{"formula": "Te-As-S glass (33 at.% As and 10 at.% S, balance Te)", "xc": "r²SCAN with HSE06's shift", "remark": "a learned potential made the glass; this method failed a lab check: Tauc gap, between like materials", "calculated E_g (Tauc) [eV]": 0.798}
{"formula": "bismuth zirconium oxide glass (Bi0.67Zr0.33O1.665)", "xc": "r²SCAN with HSE06's shift", "remark": "a learned potential made the glass", "calculated E_g (Tauc) [eV]": 3.278, "refractive index n at λ = 633 nm": 2.334}